DFT results

Formula & Space group & Case & Method & Result \\
\hline
rubidium potassium thallium chloride (Rb$_2$KTlCl$_4$) & R3m, No. 160 & - & PBEsol, harmonic & softest optical mode frequency at q = 0 in GGA-PBEsol (negative if unstable) 40 cm^-1; highest Γ-point phonon frequency without LO-TO splitting (PBEsol) 144 cm^-1; min ω$_{ph}$(q) over cell-doubling q (PBEsol, < 0 if imaginary) 25 cm^-1; PBEsol minimum phonon frequency ω$_{min}$ (negative if imaginary, otherwise set to 0) 0 cm^-1; maximum lattice vibrational frequency at the PBEsol level 180 cm^-1; mean vibrational frequency calculated with the PBEsol functional 90 cm^-1 \\
potassium lithium thorium phosphide (K$_2$Li$_2$Th$_3$P$_4$) & P3m1, No. 156 & element: K & PBEsol, harmonic & softest optical mode frequency at q = 0 in GGA-PBEsol (negative if unstable) 25 cm^-1; highest Γ-point phonon frequency without LO-TO splitting (PBEsol) 450 cm^-1; min ω$_{ph}$(q) over cell-doubling q (PBEsol, < 0 if imaginary) 4 cm^-1; PBEsol minimum phonon frequency ω$_{min}$ (negative if imaginary, otherwise set to 0) 0 cm^-1; maximum lattice vibrational frequency at the PBEsol level 450 cm^-1; mean vibrational frequency calculated with the PBEsol functional 195 cm^-1 \\
barium strontium antimonide (Ba$_2$SrSb$_2$) & P3m1, No. 156 & - & PBEsol, harmonic & softest optical mode frequency at q = 0 in GGA-PBEsol (negative if unstable) 64 cm^-1; highest Γ-point phonon frequency without LO-TO splitting (PBEsol) 120 cm^-1; min ω$_{ph}$(q) over cell-doubling q (PBEsol, < 0 if imaginary) 32 cm^-1; PBEsol minimum phonon frequency ω$_{min}$ (negative if imaginary, otherwise set to 0) 0 cm^-1; maximum lattice vibrational frequency at the PBEsol level 124 cm^-1; mean vibrational frequency calculated with the PBEsol functional 81 cm^-1 \\
cesium protactinium oxide (CsPaO$_3$) & Fd-3m, No. 227 & - & PBEsol, harmonic & softest optical mode frequency at q = 0 in GGA-PBEsol (negative if unstable) 17 cm^-1; highest Γ-point phonon frequency without LO-TO splitting (PBEsol) 713 cm^-1; min ω$_{ph}$(q) over cell-doubling q (PBEsol, < 0 if imaginary) 16 cm^-1; PBEsol minimum phonon frequency ω$_{min}$ (negative if imaginary, otherwise set to 0) 0 cm^-1; maximum lattice vibrational frequency at the PBEsol level 721 cm^-1; mean vibrational frequency calculated with the PBEsol functional 241 cm^-1 \\
lithium beryllium bromide (LiBeBr$_3$) & C2/c, No. 15 & - & PBEsol, harmonic & softest optical mode frequency at q = 0 in GGA-PBEsol (negative if unstable) 49 cm^-1; highest Γ-point phonon frequency without LO-TO splitting (PBEsol) 534 cm^-1; min ω$_{ph}$(q) over cell-doubling q (PBEsol, < 0 if imaginary) 31 cm^-1; PBEsol minimum phonon frequency ω$_{min}$ (negative if imaginary, otherwise set to 0) 0 cm^-1; maximum lattice vibrational frequency at the PBEsol level 561 cm^-1; mean vibrational frequency calculated with the PBEsol functional 195 cm^-1 \\
Mg-In compound Mg$_3$In & Fm-3m, No. 225 & - & PBEsol, harmonic & softest optical mode frequency at q = 0 in GGA-PBEsol (negative if unstable) 117 cm^-1; highest Γ-point phonon frequency without LO-TO splitting (PBEsol) 224 cm^-1; min ω$_{ph}$(q) over cell-doubling q (PBEsol, < 0 if imaginary) -50 cm^-1; frequency of the strongest phonon instability calculated with PBEsol (imaginary shown as negative, 0 if no mode is unstable) -50 cm^-1; maximum lattice vibrational frequency at the PBEsol level 246 cm^-1 \\
barium yttrium indium oxide (Ba$_2$YInO$_5$) & Ima2, No. 46 & - & PBEsol, harmonic & softest optical mode frequency at q = 0 in GGA-PBEsol (negative if unstable) 61 cm^-1; highest Γ-point phonon frequency without LO-TO splitting (PBEsol) 661 cm^-1; min ω$_{ph}$(q) over cell-doubling q (PBEsol, < 0 if imaginary) 36 cm^-1; PBEsol minimum phonon frequency ω$_{min}$ (negative if imaginary, otherwise set to 0) 0 cm^-1; maximum lattice vibrational frequency at the PBEsol level 661 cm^-1; mean vibrational frequency calculated with the PBEsol functional 246 cm^-1 \\
NaTlBa2Te4 & I-42m & - & PBEsol, harmonic & softest optical mode frequency at q = 0 in GGA-PBEsol (negative if unstable) 45 cm^-1; highest Γ-point phonon frequency without LO-TO splitting (PBEsol) 144 cm^-1; min ω$_{ph}$(q) over cell-doubling q (PBEsol, < 0 if imaginary) 25 cm^-1; PBEsol minimum phonon frequency ω$_{min}$ (negative if imaginary, otherwise set to 0) 0 cm^-1; maximum lattice vibrational frequency at the PBEsol level 154 cm^-1; mean vibrational frequency calculated with the PBEsol functional 84 cm^-1 \\